Simulation summary

SCAN+rVV10 gives Pt3SeS5 (#146) a unit cell volume (hexagonal axes, Z = 3) of 516.2 Å³.

r2SCAN+rVV10 predicts that Lu2AgHg (#225) has a unit-cell volume of 360.0 Å³, a number of atoms in the cell of 16 and a volume per atom of 22.50 Å³.

GGA-PBEsol gives MgCd2Hg2Se5 (#119) a cell volume V (20 atoms) of 562.3 Å³.

r²SCAN predicts that NdPS (#62) has a unit-cell volume of 529.9 Å³ and a number of formula units Z of 8.